As2BaCa2 (P-3m1), at 600 K / r2SCAN+rVV10 / frequency below which phonons contribute 50% of κ_L 46 cm⁻¹ / frequency below which phonons contribute 90% of κ_L 113 cm⁻¹
β-mercury sulfide, -0.75% biaxial strain in the (001) plane / r²SCAN / ΔE vs. the undeformed cell 0.355 meV atom⁻¹ / average of the two in-plane principal stresses (tension taken as positive) -0.287 GPa
O6P2Pt (Pmna), F_O defect, site 8i at 0.11 0.26 0.83 / r2SCAN with HSE06 band edges / transition level ε(+/-) measured from the VBM 1.45 eV / transition level ε(+/-) measured down from the CBM 2.94 eV
MnPd2 (C2/m) / r²SCAN / formation energy per atom -0.43 eV/atom
Gd2Ge2O7 (C2/m), (010) surface, ending in Gd over 2 O / r²SCAN / E_surf 1.25 J/m2
CaZn2P2 (P-3m1) / r2SCAN's bands fitted to HSE06's (with spin-orbit coupling) / E_g used (HSE06+SOC) 1.51 eV
BiLaO4 (P2_1/c), at 300 K / r²SCAN / median mean free path (MFP) of heat-conducting phonons 36 nm / median heat-carrier speed 2.4 km s⁻¹ / median relaxation time of heat-carrying phonons 13 ps
PtTi2W (P4/mmm) / r²SCAN (remark: metallic, and in good metals electrons carry most of the heat) / B/G ratio 3.20 / v_l 4.83 km s⁻¹ / transverse speed of sound 2.27 km s⁻¹ / average sound velocity 2.55 km s⁻¹ / Debye temperature (Θ_D) 304 K / κ_L,min 0.83 W/(m K)
Mg2SiO4 (Fd-3m) / DD-r2SCANH / calculated energy band gap 9.19 eV; vs observed: Mg2SiO4 (forsterite, olivine, Pnma): band gap = 8.8 eV (approximate)
CsI2K2ORb (I4mm) / LDA / harmonic average of the effective mass of holes over crystal directions 1.615 mₑ / shear modulus (VRH average) 6.60 GPa / VRH Young's modulus 17.82 GPa / elastic stiffness c11 39.10 GPa / elastic stiffness c12 16.40 GPa
NdRhO3(100)/ZnO(10-10) stack / r2SCAN+rVV10 / separation work 1.86 J/m2 / minimum distance across the interface d_min 1.94 Å / interfacial dipole shift -0.224 eV
CoEr8Ga3 (P6_3mc) / r²SCAN / bulk modulus 64 GPa